Simulation summary

ThSrBr$_{6}$ (space group Pmma), interstitial H
functional: HSE06
transition level (+/−) above E$_{v}$: 2.28 eV
transition level (+/−) below E$_{c}$: 1.53 eV